Calculated properties

Crystal & Space group & Theory & Remark & Result \\
\hline
MnRh2Hg & P21/m & r2SCAN & - & mean surface energy of the equilibrium shape 0.88 J/m²; share of the equilibrium shape on its main form of face 58 %; flatness of the equilibrium shape 2.83; elongation of the equilibrium shape 1.01 \\
Al$_{11}$In$_3$O$_{18}$ & R32, no. 155 & r²SCAN+rVV10 & with most of the surface rearranged & mean surface energy of the equilibrium shape 0.94 J/m²; share of the equilibrium shape on its main form of face 49 %; flatness of the equilibrium shape 2; elongation of the equilibrium shape 1; sphericity of the equilibrium shape 0.81; formation energy of a 5 nm particle -2.869 eV per atom \\